[DFT-r2SCAN] SrNbVO₆ in C2, monoclinic: density = 4.07 g/cm³, energy above competing phases = 22 meV/atom, cohesive energy = 6.29 eV/atom
[r2SCAN+rVV10] glassy hafnium aluminum silicon oxide (Hf₀.₆₂Al₀.₂₃Si₀.₁₅O₁.₈₈₅) (remark: a learned potential made the glass): density = 7.177 g/cm³, Young's modulus = 132.723 GPa, mean coordination of the cations = 5.495, mean bond length = 1.992 Å, formation energy = -3.486 eV/atom
[DFT-r2SCAN] Sc₄Nb₄Bi₃As in Amm2, orthorhombic: density = 8.120 g/cm³, mean distance to the nearest neighbour = 2.879 Å, lattice constant a = 5.791 Å, lattice constant b = 5.792 Å, lattice constant c = 15.28 Å, mean distance from Bi to its 9 nearest neighbours = 2.965 Å
[DFT-r2SCAN] manganese(II) antimonate (MnSb₂O₆) in P4₂/mnm, tetragonal (remark: not the ground state): density = 6.227 g/cm³, mean distance to the nearest neighbour = 2.012 Å, lattice constant a = 4.719 Å, lattice constant c = 9.446 Å, mean distance from the Mn site to its 6 nearest neighbours = 2.117 Å
[r2SCAN+rVV10] glassy Se-As-Ge (35 at.% As and 13 at.% Ge, balance Se) (remark: a learned potential made the glass): density = 4.34 g/cm³
[DFT-r2SCAN] Cu₂ZnSiTe₃S in Cm, monoclinic: density = 5.46 g/cm³, energy above competing phases = 48 meV/atom, cohesive energy = 3.27 eV/atom
[r2SCAN+U] Cu₃Mg₂AlO₈ in P4₃32, cubic: density = 4.67 g/cm³
[DFT-r2SCAN] YZrAu in P2₁/m, monoclinic: density = 8.71 g/cm³
[DFT-r2SCAN] SrLa2TiO6 in R-3: density = 5.763 g/cm³, mean distance to the nearest neighbour = 2.104 Å, lattice constant a = 6.033 Å, lattice constant c = 13.96 Å, mean distance from the Ti site to its 6 nearest neighbours = 1.980 Å
[DFT-r2SCAN] RuIr₄ in I4/m, tetragonal: density = 20.57 g/cm³, energy above competing phases = 8 meV/atom, cohesive energy = 6.97 eV/atom, states at Fermi level = 0.83 per eV per atom
[DFT-r2SCAN] Hf₂Cr₄Ge₅ in Ibam, orthorhombic: density = 8.91 g/cm³
[r2SCAN+U] Mg₆Ni₃Fe₂O₁₂ in C2, monoclinic: density = 4.71 g/cm³, energy above competing phases = 42 meV/atom
[DFT-PBEsol] ZrRuCoMg in F4̄3m, cubic: density = 7.635 g/cm³, mean distance to the nearest neighbour = 2.690 Å, lattice constant a = 6.212 Å, mean distance from the Mg site to its 8 nearest neighbours = 2.690 Å
[r2SCAN+rVV10] amorphous Bi62Ti31Zn7 oxide (remark: a learned potential made the glass): density = 7.327 g/cm³, Young's modulus = 66.801 GPa, mean coordination of the cations = 5.338, mean bond length = 2.178 Å, formation energy = -2.043 eV/atom
[r2SCANh] Ag₈Cd₄FeSn₃Se₁₂S₄ in Cm, monoclinic: density = 5.49 g/cm³, energy above competing phases = 29 meV/atom
[DFT-r2SCAN] ZrV₂N in P4/nmm, tetragonal: density = 6.48 g/cm³, energy above competing phases = -3 meV/atom, cohesive energy = 5.94 eV/atom, states at Fermi level = 0.56 per eV per atom